r2SCAN gives tetragonal dinickel boride (I4/mcm) a conventional cell volume of 102.7 Å³ and a number of atoms in the cell of 12.
vdW-DF-cx gives trigonal sodium sulphite (P-3) a unit cell volume of 160.4 Å³ and a number of formula units Z of 2.
LDA predicts that tetragonal Co₂FeGa (P4/mmm) has a volume of the conventional unit cell of 43.34 Å³ and a number of formula units Z of 1.
SevenNet-0 (machine-learned potential) gives tetragonal MnRh₂Sn (I4/mmm) a volume of the unit cell (Z = 2) of 124.8 Å³ and a volume per atom of 15.61 Å³.
PBEsol predicts that tetragonal SnZr₃ (I4/mmm) has a cell volume of 174.0 Å³, a number of formula units Z of 2 and a volume per atom of 21.75 Å³.
PBEsol predicts that trigonal Al₃As₂Sb (P3m1) has a unit cell volume of 149.8 Å³ and a number of formula units Z of 1.
PET-OMat-S (machine-learned potential) gives tetragonal MnCo₂Ga₃ (P4/mmm) a unit cell volume of 74.78 Å³, a number of formula units Z of 1 and a volume per atom of 12.46 Å³.
LDA predicts that trigonal InGaAlP₃ (P3m1) has a unit cell volume of 129.2 Å³ and a number of atoms in the cell of 6.
r²SCAN+U gives tetragonal CrVO₅ (P4/n) a unit-cell volume of 176.4 Å³ and a number of atoms in the cell of 14.
r2SCAN predicts that MnNi5 (Cmmm) has a cell volume V of 131.5 Å³, a number of atoms in the cell of 12 and a volume per atom of 10.96 Å³.
r2SCAN gives FeCo2Ni2Al3 (Fmmm) a volume of the unit cell (32 atoms) of 372.5 Å³.
PBEsol gives rhombohedral ScCdAlO₄ (R3m) a cell volume (hexagonal axes, 21 atoms) of 246.0 Å³.